Calculated properties

monoclinic U₂V₂O₁₁ (uranyl divanadate) [P2₁/c] by r²SCAN => convex hull distance ΔE_hull 12 meV per atom, energy of cohesion 6.33 eV atom⁻¹, D_calc 5.18 g/cc, DFT+SOC formation energy -2.899 eV atom⁻¹ [measured: U2V2O11 (monoclinic): density 5.54 g/cm³ (X-ray density)]
NiSi(001)/Cu₂HgGeS₄(103) stack by r²SCAN+rVV10 (remark: this method failed a lab check: work of separation) => work of separation W_sep 1.56 J/m2